First-principles data

crystal  symmetry  functional  result
Zn2P4O12·8H2O  P-1  r2SCAN  ∂E_g/∂p 32.9 meV/GPa; calculated band gap volume deformation potential -1.21 eV; calculated volume deformation potential of the minimum direct band gap -1.21 eV; bulk modulus 36.7 GPa
Al5C3N  P63/mmc  r2SCAN  ∂E_g/∂p 0.3 meV/GPa; calculated band gap volume deformation potential -0.05 eV; calculated volume deformation potential of the minimum direct band gap 0.10 eV; bulk modulus 180 GPa
BaAl2SiS6  P1  r2SCAN  ∂E_g/∂p -89.2 meV/GPa; calculated band gap volume deformation potential 3.26 eV; calculated volume deformation potential of the minimum direct band gap 3.10 eV; bulk modulus 36.6 GPa
Ce2N2Se  P-3m1  r2SCAN  ∂E_g/∂p 1.4 meV/GPa; calculated band gap volume deformation potential -0.15 eV; calculated volume deformation potential of the minimum direct band gap -1.66 eV; bulk modulus 113 GPa
ordered SrTe0.5Se0.5  R-3m  r2SCAN+rVV10  ∂E_g/∂p -62.9 meV/GPa; calculated band gap volume deformation potential 2.59 eV; calculated volume deformation potential of the minimum direct band gap 1.87 eV; bulk modulus 41.1 GPa
thallium(I) arsenate  P63  r2SCAN  ∂E_g/∂p -137 meV/GPa; calculated band gap volume deformation potential 1.32 eV; calculated volume deformation potential of the minimum direct band gap 0.98 eV; bulk modulus 9.6 GPa
ordered BeSnAs0.5P1.5  C2  r2SCAN  ∂E_g/∂p -23.7 meV/GPa; calculated band gap volume deformation potential 1.81 eV; calculated volume deformation potential of the minimum direct band gap 2.14 eV; bulk modulus 76.2 GPa
BaCu3V2O8(OH)2  C2/m  r2SCAN  ∂E_g/∂p -10.6 meV/GPa; calculated band gap volume deformation potential 0.96 eV; calculated volume deformation potential of the minimum direct band gap 0.64 eV; logarithmic volume derivative of the magnetic moment 0.16; bulk modulus 90.5 GPa
nickel cobalt manganese fluoride (NiCoMnF6)  P42nm  r2SCAN+U  ∂E_g/∂p -35.3 meV/GPa; calculated band gap volume deformation potential 3.91 eV; calculated volume deformation potential of the minimum direct band gap 3.89 eV; logarithmic volume derivative of the magnetic moment 0.06; bulk modulus 111 GPa
ordered BaTe0.5Se2.5  Cm  r2SCAN+rVV10  ∂E_g/∂p -48.0 meV/GPa; calculated band gap volume deformation potential 1.56 eV; calculated volume deformation potential of the minimum direct band gap 0.39 eV; bulk modulus 32.4 GPa
La3SbO7  Cmcm  r2SCAN  ∂E_g/∂p 31.9 meV/GPa; calculated band gap volume deformation potential -4.61 eV; calculated volume deformation potential of the minimum direct band gap -5.71 eV; bulk modulus 145 GPa
strontium europium ruthenium oxide (Sr2EuRuO6)  P21/c  r2SCAN  ∂E_g/∂p 9.2 meV/GPa; calculated band gap volume deformation potential -1.30 eV; calculated volume deformation potential of the minimum direct band gap -1.28 eV; logarithmic volume derivative of the magnetic moment 0.12; bulk modulus 141 GPa
cesium zinc chloride (Cs3ZnCl5)  I4/mcm  r2SCAN+rVV10  ∂E_g/∂p 114 meV/GPa; calculated band gap volume deformation potential -1.89 eV; calculated volume deformation potential of the minimum direct band gap -1.89 eV; bulk modulus 16.6 GPa
BeCN2  Cm  r2SCAN+rVV10  ∂E_g/∂p -34.3 meV/GPa; calculated band gap volume deformation potential 1.15 eV; calculated volume deformation potential of the minimum direct band gap 0.50 eV; bulk modulus 33.5 GPa
PbAlO(BO3)  Pnma  r2SCAN  ∂E_g/∂p -72.5 meV/GPa; calculated band gap volume deformation potential 5.67 eV; calculated volume deformation potential of the minimum direct band gap 6.39 eV; bulk modulus 78.1 GPa
chromium niobium fluoride (CrNbF6)  I4/mmm  r2SCAN+U  ∂E_g/∂p -31.2 meV/GPa; calculated band gap volume deformation potential 1.64 eV; calculated volume deformation potential of the minimum direct band gap 1.61 eV; logarithmic volume derivative of the magnetic moment 0.15; bulk modulus 52.6 GPa